First-principles data

[r2SCAN+rVV10] KZn₂TlSb₂ in P-3m1: field gradient Vzz (K) = -0.67 ×10²¹ V/m², field gradient's asymmetry (K) = 0.00, quadrupole coupling size (K) = 0.970 MHz, highest NQR line (K) = 0.485 MHz, field gradient Vzz (Zn) = 10.9 ×10²¹ V/m², field gradient's asymmetry (Zn) = 0.00
[r2SCAN+U] Cr(BF₄)F in C2/c: quadrupole coupling size (B) = 0.400 MHz, highest NQR line (B) = 0.230 MHz
[r2SCAN meta-GGA] NbIn in I4/mmm: wavelength (dip in reflectance) = 520 nm, reflectance (dip in reflectance) = 52 %
[r2SCAN shifted to the HSE06 gap] Rb₂TiTeO₆ in R3: onset of direct absorption at 1 per μm = 4.23 eV, calculated onset above band gap = 0.32 eV, onset of direct absorption at 10 per μm = 5.03 eV, direct absorption at 589 nm = 0.00 per μm, efficiency of an ideal solar cell 0.5 μm thick by direct absorption = 0.0 %
[r2SCAN meta-GGA] Ag2Ga3Al in C2/m: reflectance (450 nm) = 75 %, reflectance (550 nm) = 77 %, reflectance (633 nm) = 75 %, reflectance (650 nm) = 75 %
[r2SCAN meta-GGA] Heusler Rh2MnGe in Fm-3m: plasma frequency = 4.68 eV, rms Fermi velocity = 6.51 ×10⁵ m/s, resistivity times mean free path = 15.5 ×10⁻¹⁶ Ω m², spin polarisation of current = 91 %
[r2SCAN meta-GGA] YbMn₂Si₂ in I4/mmm, neutral vacant silicon site, Si-rich: formation energy = 2.2 eV
[r2SCAN+rVV10 with HSE06 band edges] magnesium fluoride (101) on top of indium phosphate (010): valence offset (film less substrate) = -1.83 eV, conduction offset (film less substrate) = 3.28 eV
[r2SCAN+rVV10 shifted to the HSE06 gap] C₁₃H₁₆O₄ in P-1: refractive index at 589 nm (at 34° from b) = 1.52, refractive index at 589 nm (at 55° from c) = 1.81, refractive index at 589 nm (at 35° from c) = 2.00
[r2SCAN meta-GGA] ScHf4Ti in C2: volume = 22 Å³ per atom
[r2SCAN meta-GGA] GdGa in Cmcm: magnetisation = 1.83 T, spin polarisation at Fermi level = -16 %
[HSE06+BSE] MgAl₂Se₄ in P-42m: refractive index at 589 nm with excitons = 2.497
[r2SCAN meta-GGA] CaNiIn₂ in Cmcm: unscreened plasma energy of free electrons = 4.64 eV, least unscreened plasma energy over polarisations = 3.68 eV, lowest plasmon = 11.94 eV, sunlight absorbed by an opaque piece = 41 %, daylight through a 10 nm film = 26 %, width of hyperbolic range = 0.00 eV
[strained cells' stresses (r2SCAN+rVV10)] CsSbS₂ in P2₁/c: longitudinal modulus, as AMSET was given it = 34 GPa
[r2SCAN+U] Cu₅Co₁₉O₃₂ in Cm: calculated band gap = 1.1 eV
[HSE06 hybrid DFT] substitutional Sb on the N site at the Pd(001)/GaN(0001) interface, sheet concentration of 1.42×10¹⁴ atoms/cm² (remark: the cell has a built-in field; a lone dopant may differ; an idealized interface; the same calculation in r2SCAN failed its lab check on Si and Ge): electron barrier = 1.43 eV, hole barrier = 1.76 eV